{"formula": "MgMoO4", "sg": "C2/c", "case": "n-type carriers", "xc": "HSE06 + SOC", "thermopower S with 1e+18 carriers/cm³ at 900 K [μV/K]": -745, "thermopower S with 1e+19 carriers/cm³ at 900 K [μV/K]": -547, "thermopower S with 1e+20 carriers/cm³ at 900 K [μV/K]": -349, "thermopower S with 1e+21 carriers/cm³ at 900 K [μV/K]": -160}
{"formula": "Mg3Ni2Sn", "sg": "Fd-3m", "xc": "DFT (r2SCAN)", "formation energy [eV atom⁻¹]": -0.22}
{"formula": "LiNaS4Ta2", "sg": "P-3m1", "xc": "PET-OMAD-S (machine-learned potential)", "remark": "without LO-TO splitting", "highest-frequency Γ mode without LO–TO splitting [cm⁻¹]": 376}
{"formula": "AsPd6Zn2", "sg": "P42/mnm", "xc": "DFT (r2SCAN)", "product of resistivity and electron mean free path along the least favourable axis [×10⁻¹⁶ Ω m²]": 15.0}
{"formula": "CaRh3Zn2", "sg": "P6/mmm", "xc": "DFT (r2SCAN)", "Fermi-level density of states [per eV per atom]": 0.83}
{"formula": "tetragonal Hf3Si2(111)/rhombohedral Ti5Al2C3(0001) junction", "xc": "r2SCAN+rVV10", "ideal work of separation (W_sep) [J m-2]": 3.71, "shortest interatomic distance across the interface [Å]": 2.41, "contact potential across the interface [eV]": -0.222}
{"formula": "B11 AgZr", "xc": "DFT (r2SCAN)", "R(450 nm) [%]": 60, "R(550 nm) [%]": 61, "R(633 nm) [%]": 62, "R(650 nm) [%]": 61}
{"formula": "BaAgAuZn", "sg": "R3m", "xc": "DFT (r2SCAN)", "intraband plasma frequency [eV]": 4.93, "rms Fermi velocity ⟨v_F²⟩^(1/2) [×10⁵ m/s]": 7.12, "electrical resistivity times electron MFP [×10⁻¹⁶ Ω m²]": 15.9, "ħω_p,min [eV]": 3.11, "ωp,max [eV]": 5.63, "best-axis ρλ [×10⁻¹⁶ Ω m²]": 13.0}